MACE-MPA-0 (machine-learned potential) predicts that Fe2MnNi3 (P4/mmm) has a lowest optical phonon at the zone centre (negative if imaginary) of 101.2 cm⁻¹.
r2SCAN+U gives Sr2MnTcO6 (I4/mmm) a density of 5.80 g/cm³ and a states at Fermi level of 0.322 per eV per atom.
PBE+D3(BJ) gives an ultrathin sheet of HfSSe (P3m1) (number of layers: 1) a cleavage energy of 0.41 J/m².
HSE06@PBE gives Ge3N4 (germanium nitride) (P31c) a calculated band gap of 3.35 eV.